Calculated properties

rev-vdW-DF2 gives Ge2S3 (R-3m) a volume of the conventional unit cell (hexagonal axes, 15 atoms) of 294.3 Å³ and a volume per atom of 19.62 Å³.
vdW-DF-C09 predicts that Ir7Pt (Cmmm) has a unit cell volume of 228.6 Å³ and a number of atoms in the cell of 16.
r2SCAN predicts that Mn2Th3N6 (I4/mmm) has a volume of the conventional unit cell of 289.5 Å³ and a number of atoms in the cell of 22.
PBEsol predicts that CaTa2O6 (Imm2) has a unit-cell volume (18 atoms) of 233.5 Å³.
PBEsol gives L12 ZrAl3 (Pm-3m) a volume of the unit cell (Z = 1) of 67.35 Å³ and a volume per atom of 16.84 Å³.
r²SCAN+rVV10 gives HgPt$_{2}$Te$_{3}$ (P$\bar{3}$m1) a volume of the conventional unit cell (12 atoms) of 296.5 Å³.
PBE+D3 gives C15 GdFe$_{2}$ (Fd$\bar{3}$m) a volume of the unit cell (24 atoms) of 368.2 Å³.
r2SCAN predicts that Nd2NiO4 (P42/ncm) has a volume of the conventional unit cell of 365.7 Å³, a number of atoms in the cell of 28 and a volume per atom of 13.06 Å³.
PBEsol gives Au$_{2}$SiP$_{2}$ (Cmcm) a volume of the unit cell (20 atoms) of 382.8 Å³.
PBEsol predicts that YPdAuAg (I$\bar{4}$m2) has a unit cell volume (Z = 2) of 145.4 Å³.
PBEsol gives GaO (P4$_{1}$2$_{1}$2) a volume of the conventional unit cell (16 atoms) of 257.8 Å³.
rVV10 gives Y$_{2}$GeBr$_{2}$ (C2/m) a volume of the unit cell (10 atoms) of 291.7 Å³.